r2SCAN gives Na4CaBi2 (I-42d) a computed Kane energy at the minimum direct band gap of 3.46 eV.

r2SCAN gives GeSi3 (I-42d) a computed Kane energy at the minimum direct band gap of 0.00 eV.